Within PET-OMat-S (machine-learned potential), PdIrGeSi in Pmn21, no. 31 is found to have a cell volume of 124.2 Å³ and a number of atoms in the cell of 8. CsRbNa2S2 in P4mm, no. 99 was studied in r2SCAN+D3(BJ), where its cell volume (6 atoms) equals 170.6 Å³. CoPd in R-3m, no. 166 was studied in DFT-r2SCAN, where its cell volume (hexagonal axes, 6 atoms) equals 78.60 Å³ and its volume per atom equals 13.10 Å³. Na2Rh3PtB4 in C222, no. 21 was studied in DFT-r2SCAN, where its cell volume (Z = 4) equals 564.0 Å³.